According to PET-OMat-S (machine-learned potential), Cs2PdH2 (I4/mmm, tetragonal) has a cell volume (10 atoms) of 282.5 Å³.